First-principles data

Compound  Space group  Functional  E_hull [meV/atom]  Cohesive energy [eV per atom]  Density of states at the Fermi level [per eV per atom]  Bare Sommerfeld coefficient [mJ/(mol K²)]  ρ [g/cc]  Formation energy per atom including spin-orbit coupling [eV per atom]
tetragonal SnIr₄Y₅  P4/mmm, no. 123  DFT (r2SCAN)  33  6.08  0.32  7.5  10.37  -0.828